DFT results

According to DFT-PBE, In$_{3}$GaP$_{2}$As$_{2}$ (space group Cm, #8) has a cell volume of 423.4 Å³ and a number of formula units Z of 2.
According to DFT-r2SCAN, AgRuTaO5 (space group Imma) has a cell volume (Z = 4) of 386.2 Å³.
At the rev-vdW-DF2 level, ordered MoGe$_{0.5}$Si$_{1.5}$ (space group Amm2, #38) shows a cell volume (12 atoms) of 169.5 Å³.
At the r²SCAN+rVV10 level, TlGaTe$_{2}$ (space group I4/mcm, #140) shows a cell volume of 489.9 Å³ and a number of atoms in the cell of 16.
According to DFT (LDA), MgTaRuPt (space group F-43m, #216) has a cell volume of 240.6 Å³ and a number of formula units Z of 4.
At the DFT-r2SCAN level, Bi2O3 (space group Pbcn) shows a cell volume of 352.1 Å³, a number of formula units Z of 4 and a volume per atom of 17.61 Å³.
At the DFT-r2SCAN level, Ca$_{3}$Rh$_{2}$As$_{4}$ (space group C2/m, #12) shows a cell volume of 374.6 Å³, a number of atoms in the cell of 18 and a volume per atom of 20.81 Å³.
According to DFT-r2SCAN, Cu$_{4}$CdZnO$_{8}$ (space group P2/c, #13) has a cell volume of 283.6 Å³ and a number of formula units Z of 2.